Computed values

compound; symmetry; system; method; result
Fm-3m PbSe(110) on Pnma MoO3(100); -; -; r2SCAN+rVV10 with HSE06 band edges; valence band offset of the film with respect to the substrate 3.08 eV
triclinic MgMoO4·H2O; P-1; electron carriers; HSE06+SOC; "maximum S²σ/τ at 300 K 7.3 ×10¹⁰ W/(m K² s); maximum S²σ/τ at 600 K 9.4 ×10¹⁰ W/(m K² s); maximum S²σ/τ at 900 K 9.7 ×10¹⁰ W/(m K² s)"
CaNi4As2; R-3m; -; DFT-r2SCAN; maximum ρλ over the transport axes 74.1 ×10⁻¹⁶ Ω m²
Y2Zr3Rh4; P21/c; -; DFT-r2SCAN; "average net Bader charge per Y atom 1.65 e; average net Bader charge per Zr atom 1.44 e; average net Bader charge per Rh atom -1.91 e"